Y4AuN3 in R-3m by DFT (PBEsol) → unit cell volume (hexagonal axes) 397.0 Å³, number of formula units Z 3
orthorhombic LuVO₃ in Pnma by DFT (r2SCAN) → unit cell volume (20 atoms) 218.8 Å³, volume per atom 10.94 Å³
cubic double perovskite Sr₂CrReO₆ by DFT (r2SCAN) → unit cell volume (40 atoms) 476.0 Å³
Ni5InAl4 in P4/mmm by DFT (r2SCAN) → unit cell volume (10 atoms) 124.1 Å³
rhombohedral PdZrF₆ in R3̄ by r²SCANh → unit cell volume (hexagonal axes) 379.2 Å³, number of formula units Z 3
tetragonal TmCo₄B₄ in P4₂/nmc by DFT (r2SCAN) → unit cell volume (Z = 2) 169.9 Å³, volume per atom 9.440 Å³
CaScAu2Ga2 in P-3m1 by PET-OMAD-S (machine-learned potential) → unit cell volume 118.4 Å³, number of formula units Z 1, volume per atom 19.73 Å³
Lu2Te3 in R-3m by r²SCAN+D4 → unit cell volume (hexagonal axes) 499.2 Å³, number of formula units Z 3
InSCl in Pbca by hybrid DFT (HSE06) → unit cell volume (Z = 8) 750.7 Å³
monoclinic BaBiO₂I in C2/m by r²SCAN+rVV10 → unit cell volume (Z = 4) 493.0 Å³
tetragonal CaSnNb₂O₈ in I4̄m2 by DFT (PBEsol) → unit cell volume 326.2 Å³, number of formula units Z 2
cubic Ni₄AlGe₃ in Im3̄m by PET-OMat-S (machine-learned potential) → unit cell volume (Z = 2) 202.5 Å³, volume per atom 12.66 Å³
orthorhombic HgCdSe₂ in Pmc2₁ by DFT (r2SCAN) → unit cell volume 233.8 Å³, number of formula units Z 2, volume per atom 29.22 Å³
CdP2 in P63/mmc by DFT (LDA) (remark: doubtful: it relaxed to a cell whose proportions differ from the given one's by over 8%) → unit cell volume 116.8 Å³, number of atoms in the cell 6
hexagonal NaUO₂(BO₃) in P6₃/mmc by DFT (r2SCAN) → unit cell volume 193.6 Å³, number of formula units Z 2
L21 Co₂FeGe by hybrid DFT (HSE06) → unit cell volume (Z = 4) 186.9 Å³, volume per atom 11.68 Å³